First-principles data

Compound, Theory, Remark, Result
BaSnO3 (100)/MgO (100) interface, r²SCAN+rVV10 with HSE06 band edges, -, valence band discontinuity ΔE_v (positive if higher in BaSnO3) -0.153 eV; conduction band discontinuity ΔE_c (positive if higher in BaSnO3) -4.26 eV
BaO (100)/BaSrTi2O6 (110) [perovskite (100)] interface, r²SCAN+rVV10 with HSE06 band edges, -, valence band discontinuity ΔE_v (positive if higher in BaO) 0.13 eV; conduction band discontinuity ΔE_c (positive if higher in BaO) 0.05 eV
MgWO4 (010)/InSe (0001) (P63/mmc) interface, r²SCAN+rVV10 with HSE06 band edges, -, valence band discontinuity ΔE_v (positive if higher in MgWO4) -2.66 eV; conduction band discontinuity ΔE_c (positive if higher in MgWO4) 1.04 eV
KBr (110)/NaCl (100) interface, r²SCAN+rVV10 with HSE06 band edges, -, valence band discontinuity ΔE_v (positive if higher in KBr) 0.632 eV; conduction band discontinuity ΔE_c (positive if higher in KBr) -0.537 eV
cubic PbTiO3 (100)/ZnSe (100) interface, r²SCAN+rVV10 with HSE06 band edges, -, valence band discontinuity ΔE_v (positive if higher in PbTiO3) -0.854 eV; conduction band discontinuity ΔE_c (positive if higher in PbTiO3) -0.489 eV
"AgAlTe2 (110)/AgGaTe2 (110) interface, coincidence cell 4", r²SCAN+rVV10 with dielectric-dependent hybrid r²SCAN band edges, this method missed its lab check, valence band discontinuity ΔE_v (positive if higher in AgAlTe2) -0.52 eV; conduction band discontinuity ΔE_c (positive if higher in AgAlTe2) 0.61 eV
Sr2SnS4 (100)/As2Se3 (010) interface, r²SCAN+rVV10 with HSE06 band edges, -, valence band discontinuity ΔE_v (positive if higher in Sr2SnS4) -0.35 eV; conduction band discontinuity ΔE_c (positive if higher in Sr2SnS4) 1.27 eV
P-421m AgYTe2(101) on P-3m1 Ge2Sb2Te5(0001), r²SCAN+rVV10 with HSE06 band edges, -, valence band discontinuity ΔE_v (positive if higher in AgYTe2) -0.43 eV; conduction band discontinuity ΔE_c (positive if higher in AgYTe2) 0.67 eV
Nb2O5 (100)/hexagonal MoS2 (0001) interface, r²SCAN+rVV10 with HSE06 band edges, -, valence band discontinuity ΔE_v (positive if higher in Nb2O5) -2.87 eV; conduction band discontinuity ΔE_c (positive if higher in Nb2O5) -0.208 eV
Fm-3m PbF2(111) on R-3m RbLaS2(0001), r²SCAN+rVV10 with HSE06 band edges, -, valence band discontinuity ΔE_v (positive if higher in PbF2) -3.56 eV
SiS2 (110)/AgInSe2 (101) interface, r²SCAN+rVV10 with HSE06 band edges, -, valence band discontinuity ΔE_v (positive if higher in SiS2) -1.50 eV; conduction band discontinuity ΔE_c (positive if higher in SiS2) 1.50 eV
SiGe (110)/Si3Ge (112) [diamond structure (110)] interface, r²SCAN+rVV10 with HSE06 band edges, -, valence band discontinuity ΔE_v (positive if higher in SiGe) 0.22 eV; conduction band discontinuity ΔE_c (positive if higher in SiGe) 0.40 eV
NaH (100)/InP (110) interface, r²SCAN+rVV10 with HSE06 band edges, -, valence band discontinuity ΔE_v (positive if higher in NaH) -1.35 eV; conduction band discontinuity ΔE_c (positive if higher in NaH) 2.16 eV
"BaHBr (001)/Si (100) interface, coincidence cell 2", r²SCAN+rVV10 with HSE06 band edges, -, valence band discontinuity ΔE_v (positive if higher in BaHBr) -1.84 eV; conduction band discontinuity ΔE_c (positive if higher in BaHBr) 1.13 eV
In2Ge2O7 (010)/CuAlS2 (101) interface, r²SCAN+rVV10 with HSE06 band edges, -, valence band discontinuity ΔE_v (positive if higher in In2Ge2O7) -2.24 eV; conduction band discontinuity ΔE_c (positive if higher in In2Ge2O7) -1.50 eV
MoO3 (100)/cubic GaN (110) interface, r²SCAN+rVV10 with HSE06 band edges, -, valence band discontinuity ΔE_v (positive if higher in MoO3) -2.32 eV; conduction band discontinuity ΔE_c (positive if higher in MoO3) -2.12 eV
AlF3 (11-20)/ZnTe (110) interface, r²SCAN+rVV10 with HSE06 band edges, -, valence band discontinuity ΔE_v (positive if higher in AlF3) -6.99 eV; conduction band discontinuity ΔE_c (positive if higher in AlF3) 1.72 eV
PbF2 (111)/BaBr2 (001) interface, r²SCAN+rVV10 with HSE06 band edges, -, valence band discontinuity ΔE_v (positive if higher in PbF2) -0.81 eV
"cubic ZnS (100)/Cu3VS4 (100) interface, coincidence cell 2", r²SCAN+rVV10 with HSE06 band edges, -, valence band discontinuity ΔE_v (positive if higher in ZnS) 0.0879 eV; conduction band discontinuity ΔE_c (positive if higher in ZnS) 1.49 eV
hexagonal MoTe2 (0001)/YI3 (0001) interface, r²SCAN+rVV10 with HSE06 band edges, -, valence band discontinuity ΔE_v (positive if higher in MoTe2) 1.55 eV; conduction band discontinuity ΔE_c (positive if higher in MoTe2) -0.62 eV
ilmenite-type CaSnO3 (10-14)/InGaSb2 (100) [zincblende (110)] interface, r²SCAN+rVV10 with HSE06 band edges, -, valence band discontinuity ΔE_v (positive if higher in CaSnO3) -3.68 eV; conduction band discontinuity ΔE_c (positive if higher in CaSnO3) 1.02 eV
Rh2O3 (100)/Cs2S (100) interface, r²SCAN+rVV10 with HSE06 band edges, -, valence band discontinuity ΔE_v (positive if higher in Rh2O3) -0.19 eV; conduction band discontinuity ΔE_c (positive if higher in Rh2O3) -0.85 eV
"CaTe (100)/YPtSb (100) interface, coincidence cell 2", r²SCAN+rVV10 with HSE06 band edges, -, valence band discontinuity ΔE_v (positive if higher in CaTe) -1.79 eV; conduction band discontinuity ΔE_c (positive if higher in CaTe) -0.408 eV
Pb2ZrTiO6 (100) [perovskite (110)]/ZnCN2 (100) interface, r²SCAN+rVV10 with HSE06 band edges, -, valence band discontinuity ΔE_v (positive if higher in Pb2ZrTiO6) 1.11 eV